## 3C-carborundum, +2% axial strain in the [110] direction
rSCAN results
remark: doubtful: the result may have an error that comes from the set-up or the analysis
electron band mass: 0.30 m_0
experimental value: unstrained SiC (zincblende, F-43m): electron mass 0.31 m_e

## Zn₂Hf₃Ta₂O₁₃ (P1, triclinic)
HSE06 results
calculated band gap: 5.0 eV

## NaSnP (P6₃mc, hexagonal)
r2SCAN results
D_calc: 3.64 g/cm3
energy relative to competing phases: 33 meV atom⁻¹
cohesion energy: 2.94 eV/atom

## BaSrTe₄ (I422, tetragonal), temperature: 300
Boltzmann equation in PET-MAD (on a structure that the potential relaxed and DFT didn't) results
MLIP-BTE ⟨κ_lat⟩ at 300 K: 1.30 W m-1 K-1
κL along the highest-κL direction (BTE, MLIP, 300 K): 1.30 W m-1 K-1
phonon thermal conductivity κph in the direction where it is lowest, from the Boltzmann equation with an ML potential at 300 K: 1.20 W m-1 K-1
lattice thermal conductivity anisotropy ratio κ_max/κ_min at 300 K (BTE, machine-learned potential): 1.09
isotropic average of κl at 300 K in the absence of isotopic disorder (MLFF-based Boltzmann transport calculation): 1.30 W m-1 K-1
phonon ⟨Γ/ω⟩ at 300 K (MLIP, BTE): 2.4 %